Calculated properties

formula & symmetry & functional & result \\
\hline
Be2GaNi3 & P4/mmm, no. 123 & r2SCAN meta-GGA & unit-cell volume 58.62 Å³; number of atoms in the cell 6 \\
C2GeMn6Pb & P4/mmm, no. 123 & MACE-MPA-0 (machine-learned potential) & conventional cell volume 123.9 Å³; number of atoms in the cell 10 \\
Al2S2Se & C2/m, no. 12 & HSE06 hybrid DFT & unit cell volume 396.2 Å³; number of formula units Z 4; volume per atom 19.81 Å³ \\
AgH2OCl & Pmma & WC & unit cell volume 134.0 Å³; number of formula units Z 2; volume per atom 13.40 Å³ \\
Cd3MnO6Zn2 & Cm, no. 8 & PET-OMat-S (machine-learned potential) & unit cell volume (Z = 2) 357.3 Å³ \\
B3LiSi & R-3m, no. 166 & DFT (PBE) & unit cell volume (hexagonal axes, 30 atoms) 350.7 Å³ \\
CuPr3Si2 & Pnma, no. 62 & r2SCAN meta-GGA & unit cell volume 606.5 Å³; number of formula units Z 4; volume per atom 25.27 Å³ \\
NaSbSr & P63/mmc, no. 194 & PBEsol+D3 & conventional cell volume (6 atoms) 183.2 Å³ \\
YAgGe2S4 & P2/m & DFT (PBEsol) & unit-cell volume 159.1 Å³; number of atoms in the cell 8 \\
SeO2 & P212121 & r2SCAN+D4 & unit cell volume 176.2 Å³; number of atoms in the cell 12 \\
Bi2O2Sr5 & P4/mmm, no. 123 & MS0 & cell volume (Z = 1) 263.3 Å³ \\
HfSeTe & C2/m, no. 12 & rev-vdW-DF2 & unit cell volume 331.6 Å³; number of atoms in the cell 12 \\
Ge4Sn3Te7 & C2/m, no. 12 & DFT (PBE) & unit cell volume 827.6 Å³; number of atoms in the cell 28 \\
BaNbSb2 & R-3m, no. 166 & DFT (PBEsol) & unit-cell volume (hexagonal axes, 12 atoms) 344.8 Å³ \\
HfO2 & Pbca & MACE-MPA-0 (machine-learned potential) & cell volume V 318.8 Å³; number of atoms in the cell 24 \\
Nb2RuCo3 & R-3m & r2SCAN meta-GGA & cell volume V (hexagonal axes) 236.9 Å³; number of formula units Z 3; volume per atom 13.16 Å³ \\
TiRhZn & P-3m1 & r2SCAN meta-GGA & volume of the conventional unit cell (6 atoms) 86.52 Å³; volume per atom 14.42 Å³ \\
AuLi11Nb4O48Te8Zr4 & P1, no. 1 & r2SCANh & cell volume V 844.4 Å³; number of atoms in the cell 76 \\
Li8TeO3 & Pm-3m & DFT (PBE) & cell volume V (Z = 1) 144.1 Å³ \\
CdMg2O3 & C2/c, no. 15 & MACE-MPA-0 (machine-learned potential) & unit cell volume (Z = 4) 265.4 Å³; volume per atom 11.06 Å³ \\
Cl6PbSi & P312, no. 149 & MACE-MPA-0+D3(BJ) (machine-learned potential) & cell volume 245.0 Å³; number of atoms in the cell 8 \\
CuF2MgO & P2/m, no. 10 & r2SCAN meta-GGA & volume of the conventional unit cell 212.4 Å³; number of atoms in the cell 20 \\
zero-dimensional perovskite Cs4PbBr6 & R-3c & optB88-vdW & unit-cell volume (hexagonal axes, 66 atoms) 2781 Å³ \\
LiBa3Ir2O9 & P63/mmc & r2SCAN meta-GGA & unit cell volume 414.9 Å³; number of atoms in the cell 30; volume per atom 13.83 Å³ \\
Al2LuO6Y & P4/mmm, no. 123 & MACE-MPA-0 (machine-learned potential) & volume of the unit cell 100.0 Å³; number of formula units Z 1; volume per atom 10.00 Å³ \\
copper aluminum telluride & P3m1, no. 156 & DFT (PBEsol) & unit cell volume 107.9 Å³; number of formula units Z 1 \\
Li2Ni3O6 & P-1, no. 2 & r2SCAN+U & conventional cell volume (Z = 1) 100.2 Å³ \\
K4Tl3AuO8 & C2/m & r2SCAN meta-GGA & unit cell volume 509.4 Å³; number of formula units Z 2 \\
tin ditelluride & P-3m1, no. 164 & optPBE-vdW & unit cell volume (Z = 1) 97.79 Å³ \\
orthorhombic perovskite barium cerium oxide & Pnma, no. 62 & DFT (PBE) & volume of the unit cell (20 atoms) 348.4 Å³ \\
Hf2TiSiO8 & I-4m2 & PET-OMat-S+D3(BJ) (machine-learned potential) & unit cell volume (Z = 2) 275.8 Å³ \\
BiTe & P-3m1 & r2SCAN meta-GGA & volume of the conventional unit cell 450.4 Å³; number of atoms in the cell 12 \\